Be15CrS16 [R3m] by r²SCAN -> cell volume (hexagonal axes) 1428 Å³, number of formula units Z 3
barium boride (BaB6) [Pm-3m, no. 221] by RPBE+D3 -> cell volume (7 atoms) 78.15 Å³
intermetallic RhCu2Sn [C2/m, no. 12] by r2SCAN+D3(BJ)-ATM -> cell volume (8 atoms) 113.0 Å³, volume per atom 14.12 Å³
BeSiB2N4 [Pmn21] by HSE -> cell volume 111.7 Å³, number of formula units Z 2
GeSb2Te4 [C2/m] by r2SCAN+rVV10 -> cell volume 435.9 Å³, number of formula units Z 2
intermetallic Nb3W6Ta2Mo [Immm, no. 71] by PET-MAD-S 1.6 (machine-learned potential) -> cell volume 401.0 Å³, number of formula units Z 2
LiAgF2 [R-3m] by SevenNet-0 (machine-learned potential) -> cell volume (hexagonal axes) 153.2 Å³, number of atoms in the cell 12, volume per atom 12.77 Å³
iridium zirconium silicide (Ir2ZrSi) [P63/mmc, no. 194] by r²SCAN -> cell volume (8 atoms) 129.0 Å³
Si2ON2 [Cmc21] by r²SCAN -> cell volume 237.4 Å³, number of formula units Z 4, volume per atom 11.87 Å³
Au3AsTe4 [I-42m, no. 121] by GGA-PBEsol -> cell volume (16 atoms) 480.0 Å³
intermetallic CaSn4 [Cmcm, no. 63] by r²SCAN -> cell volume (20 atoms) 550.2 Å³
bismuth copper oxide (BiCuO3) [R3c, no. 161] by r²SCAN -> cell volume (hexagonal axes) 351.3 Å³, number of formula units Z 6
Rb2PdF3Cl [Amm2, no. 38] by r²SCAN -> cell volume (14 atoms) 314.0 Å³
intermetallic Fr4Sr3CaBi4 [P-42m, no. 111] by r2SCAN+rVV10 -> cell volume 586.1 Å³, number of atoms in the cell 12
Ni3O3(OH) [Imma, no. 74] by r2SCAN+U -> cell volume 284.2 Å³, number of formula units Z 4
ordered Mg0.125Cd0.875O [R3m, no. 160] by PBEsol+D3 -> cell volume (hexagonal axes) 740.8 Å³, number of atoms in the cell 48
Ga2Al3N3As2 [Imm2, no. 44] by r²SCAN -> cell volume 295.8 Å³, number of atoms in the cell 20, volume per atom 14.79 Å³
ScSe [P63/mmc] by r²SCAN -> cell volume 82.64 Å³, number of atoms in the cell 4, volume per atom 20.66 Å³
scandium manganese aluminum silicide (Sc3Mn3Al7Si5) [P63/mmc, no. 194] by r²SCAN -> cell volume (36 atoms) 528.5 Å³, volume per atom 14.68 Å³
TaFeIrZn [F-43m] by MS-B86bl -> cell volume 220.7 Å³, number of formula units Z 4
Pb3S2Se [P21/m, no. 11] by HSE -> cell volume 330.9 Å³, number of formula units Z 2, volume per atom 27.57 Å³
CuAl2AsSe2 [I-4m2, no. 119] by GGA-PBEsol -> cell volume (12 atoms) 261.7 Å³
K2TlSbTe3 [P213, no. 198] by GGA-PBEsol -> cell volume (28 atoms) 1009 Å³
nickel platinum silver oxide (NiPtAg2O4) [P2/m, no. 10] by PET-OMat-S (machine-learned potential) -> cell volume 107.4 Å³, number of formula units Z 1
Cs4MgAsP [R3m] by r²SCAN -> cell volume (hexagonal axes) 1003 Å³, number of formula units Z 3, volume per atom 47.78 Å³
intermetallic CoNi2In3 [P-3m1, no. 164] by r2SCAN+rVV10 -> cell volume (Z = 1) 90.59 Å³, volume per atom 15.10 Å³
V2FePt9 [P4/mmm] by BEEF-vdW -> cell volume 182.6 Å³, number of formula units Z 1
scandium nickel carbide (ScNiC2) [P4/nmm, no. 129] by r²SCAN -> cell volume (8 atoms) 81.28 Å³
magnesium tin nitride (MgSnN2) [R3m, no. 160] by r²SCAN -> cell volume (hexagonal axes, 12 atoms) 168.7 Å³
scandium aluminum boride (Sc6Al4B9) [P-3m1, no. 164] by r²SCAN -> cell volume (Z = 2) 473.9 Å³, volume per atom 12.47 Å³
technetium cobalt phosphide (TcCo3P2) [Pmc21, no. 26] by r2SCAN+rVV10 -> cell volume (12 atoms) 133.1 Å³
AlBN2 [R3m, no. 160] by r²SCAN -> cell volume (hexagonal axes, 12 atoms) 98.43 Å³